Computed values

At the DFT (r2SCAN) level, Au4AlP10 (R3m, No. 160) shows a nearest neighbours (P–P) of 2.19 Å, a nearest neighbours (Au–P) of 2.35 Å and a nearest neighbours (Al–P) of 2.56 Å. At the DFT (r2SCAN) level, Ag2AuIn (F-43m) shows a nearest neighbours (Ag–Ag) of 2.88 Å, a nearest neighbours (Ag–Au) of 2.88 Å and a nearest neighbours (Au–In) of 2.88 Å. At the DFT (r2SCAN) level, Sc8GeAs5 (I-4) shows a nearest neighbours (Sc–Ge) of 2.71 Å and a nearest neighbours (Sc–As) of 2.72 Å. According to r2SCAN+U, CoRh2GeO6 (R3, No. 146) has a nearest neighbours (Ge–O) of 1.87 Å, a nearest neighbours (Co–O) of 2.00 Å and a nearest neighbours (Rh–O) of 2.04 Å. According to DFT (r2SCAN), Zr2Pd2Au (Cmcm, No. 63) has a nearest neighbours (Zr–Pd) of 2.76 Å and a nearest neighbours (Zr–Au) of 2.89 Å. At the DFT (r2SCAN) level, PdPt3Ag2 (P-3m1) shows a nearest neighbours (Ag–Ag) of 2.77 Å, a nearest neighbours (Pd–Pd) of 2.77 Å and a nearest neighbours (Pt–Pt) of 2.77 Å. According to DFT (r2SCAN), Sr2MgPd4In3 (P-4m2, No. 115) has a nearest neighbours (Pd–In) of 2.65 Å, a nearest neighbours (Mg–Pd) of 2.70 Å and a nearest neighbours (Sr–Pd) of 3.42 Å. According to DFT (r2SCAN), Ca6In5 (Immm, No. 71) has a nearest neighbours (Ca–In) of 3.27 Å. At the r2SCAN+rVV10 level, Rb2SeI2Br4 (I4/m, No. 87) shows a nearest neighbours (Se–Br) of 2.59 Å, a nearest neighbours (Se–I) of 2.80 Å and a nearest neighbours (Rb–Br) of 3.65 Å. At the DFT (r2SCAN) level, Tl3HgCd2F9 (P-3m1) shows a nearest neighbours (Cd–F) of 2.19 Å, a nearest neighbours (Hg–F) of 2.27 Å and a nearest neighbours (Tl–F) of 3.03 Å. At the DFT (r2SCAN) level, CaCu5-type YFe5 shows a nearest neighbours (Fe–Fe) of 2.46 Å and a nearest neighbours (Y–Fe) of 2.97 Å. According to r2SCAN+rVV10, C4H8MoNO3S2 (P2_1, No. 4) has a nearest neighbours (N–H) of 1.02 Å, a nearest neighbours (H–C) of 1.09 Å, a nearest neighbours (C–O) of 1.21 Å, a nearest neighbours (Mo–O) of 1.68 Å, a nearest neighbours (C–S) of 1.82 Å and a nearest neighbours (Mo–S) of 2.30 Å. According to DFT (r2SCAN), CaRhF6 (P312, No. 149) has a nearest neighbours (Rh–F) of 1.91 Å and a nearest neighbours (Ca–F) of 2.27 Å. According to r2SCAN+rVV10, PrAsTe (Pnma) has a nearest neighbours (As–As) of 2.63 Å, a nearest neighbours (Pr–As) of 3.10 Å and a nearest neighbours (Pr–Te) of 3.21 Å. At the DFT (r2SCAN) level, BaCuCm2O5 (P4/mbm) shows a nearest neighbours (Cu–O) of 1.93 Å, a nearest neighbours (Cm–O) of 2.31 Å and a nearest neighbours (Ba–O) of 2.91 Å. At the DFT (r2SCAN) level, CdRh2S4 (Fd-3m, No. 227) shows a nearest neighbours (Rh–S) of 2.38 Å and a nearest neighbours (Cd–S) of 2.52 Å. At the r2SCAN+U level, Mn2In2O7 (Fd-3m) shows a nearest neighbours (Mn–O) of 1.89 Å and a nearest neighbours (In–O) of 2.11 Å. According to r2SCAN+U, KNpF6 (P-31c) has a nearest neighbours (Np–F) of 2.07 Å and a nearest neighbours (K–F) of 2.64 Å. According to DFT (r2SCAN), NiPd6Cu5 (Cmmm, No. 65) has a nearest neighbours (Ni–Pd) of 2.56 Å and a nearest neighbours (Pd–Cu) of 2.57 Å. According to DFT (r2SCAN), SrCd2P2 (P-3m1, No. 164) has a nearest neighbours (Cd–P) of 2.64 Å and a nearest neighbours (Sr–P) of 3.13 Å. According to DFT (r2SCAN), Y4CoRh3 (P4/mmm, No. 123) has a nearest neighbours (Y–Co) of 2.94 Å and a nearest neighbours (Y–Rh) of 2.95 Å. At the r2SCAN+rVV10 level, KTbTeSe (R3m) shows a nearest neighbours (Tb–Se) of 2.91 Å, a nearest neighbours (Tb–Te) of 3.08 Å and a nearest neighbours (K–Se) of 3.31 Å. At the DFT (r2SCAN) level, Y5ScZn6 (Cmmm) shows a nearest neighbours (Sc–Zn) of 2.95 Å and a nearest neighbours (Y–Zn) of 3.00 Å. According to r2SCAN+U, Sr2Fe2O5 (Pbcm) has a nearest neighbours (Fe–O) of 1.86 Å and a nearest neighbours (Sr–O) of 2.47 Å. According to r2SCAN+rVV10, Sc4Bi3Se (Cmmm, No. 65) has a nearest neighbours (Sc–Se) of 2.85 Å and a nearest neighbours (Sc–Bi) of 2.93 Å. At the r2SCAN+rVV10 level, CuNiMnSe3 (P21/m) shows a nearest neighbours (Ni–Se) of 2.32 Å, a nearest neighbours (Cu–Se) of 2.40 Å and a nearest neighbours (Mn–Se) of 2.46 Å. At the DFT (r2SCAN) level, Mn4Fe2Sb3 (P-4m2, No. 115) shows a nearest neighbours (Fe–Sb) of 2.70 Å and a nearest neighbours (Mn–Sb) of 2.74 Å. According to DFT (r2SCAN), Na2AmIO6 (R-3) has a nearest neighbours (I–O) of 1.89 Å, a nearest neighbours (Am–O) of 2.32 Å and a nearest neighbours (Na–O) of 2.36 Å. According to DFT (r2SCAN), CeCoC2 (Cc, No. 9) has a nearest neighbours (C–C) of 1.38 Å, a nearest neighbours (Co–C) of 1.93 Å and a nearest neighbours (Ce–C) of 2.67 Å. At the DFT (r2SCAN) level, Pt2Ga (P6_3/mmc, No. 194) shows a nearest neighbours (Pt–Ga) of 2.49 Å and a nearest neighbours (Pt–Pt) of 2.80 Å. At the DFT (r2SCAN) level, Y2Ir2Zn (C2/c) shows a nearest neighbours (Ir–Ir) of 2.55 Å, a nearest neighbours (Ir–Zn) of 2.59 Å and a nearest neighbours (Y–Ir) of 2.88 Å. At the r2SCAN+rVV10 level, Cd2PdBr8 (C2/m) shows a nearest neighbours (Pd–Br) of 2.49 Å and a nearest neighbours (Cd–Br) of 2.56 Å.